With DFT-LDA, we obtain for AuFe4Mo in F-43m, No. 216 (remark: doubtful; another spin order may be lower) a magnetic moment of 5.58 μB/formula unit.
Calculations on Mg3W2O10 in C2/c, No. 15 with r2SCAN+U yield a total spin moment of 0.00 μB/formula unit.
Calculations on Tb4Pt3Cu in Pm with r²SCAN (remark: 4f moments left out) yield a magnetic moment of 0.00 μB per formula unit.
With r²SCAN, we obtain for ZrGe2Si in Cmcm a total magnetic moment of 0.00 μB per formula unit.